First-principles data

## CrF₅Rb₂ [P4/mmm, tetragonal], +1.5% biaxial strain parallel to (001)
HSE03 results
highest zone-centre vibration of the computed cell: 606.8 cm⁻¹
largest spin moment on one atom: 2.563 μB
energy relative to the unstrained cell: 1.152 meV/atom
mean in-plane stress, positive in tension: 0.623 GPa

## NO₂SrTa [I4cm, tetragonal], La(Sr) defect, 1/8 substitution
DFT-r2SCAN results
lattice constant a: 5.606 Å
lattice constant c: 8.336 Å
mean distance from the doped site to its 8 nearest neighbours: 2.657 Å
change in volume per atom: -0.550 %

## GaPd₂Zr [Fm3̄m, cubic]
DFT-PBEsol results
formation energy: -0.8 eV per atom

## Pd₁₅Pt [P6̄m2, hexagonal]
SevenNet-l3i5 (machine-learned potential) results
bulk modulus: 169 GPa